Simulation summary

When SnCdAg2S4 (space group I-4) is calculated with r2SCAN+rVV10, the cell volume V is 387.5 Å³ and the number of formula units Z is 2.

When Mg2Pd2Ga (space group Immm) is calculated with PET-OMat-S (machine-learned potential), the cell volume V is 178.6 Å³, the number of atoms in the cell is 10 and the volume per atom is 17.86 Å³.

When LiPdSr2As2 (space group P-6m2) is calculated with PET-MAD-S 1.6 (machine-learned potential), the cell volume V (Z = 1) is 141.6 Å³.

We ran r2SCAN+U on vanadium(II) phosphate (V3(PO4)2) (space group C2/m) and found that its cell volume V (78 atoms) is 804.2 Å³.

When Mn7Sb8 (space group P-3m1) is calculated with r2SCAN+rVV10, the cell volume V (Z = 1) is 328.9 Å³.

We ran rev-vdW-DF2 on GeSb2Se4 (space group R3m) and found that its cell volume V (hexagonal axes) is 544.1 Å³, its number of atoms in the cell is 21 and its volume per atom is 25.91 Å³.

We ran PBEsol on SnKCsF6 (space group P3m1) and found that its cell volume V (9 atoms) is 158.0 Å³.

When CaCu2In (space group Pnma) is calculated with r2SCAN, the cell volume V is 324.2 Å³ and the number of atoms in the cell is 16.